orthorhombic V2NiRh3 (Cmmm)
functional: r2SCAN + SOC
magnetocrystalline anisotropy energy per unit volume: 0.13 MJ/m³
magneto-crystalline anisotropy energy E_MCA: 0.032 meV per magnetic atom
net spin magnetization: 0.19 T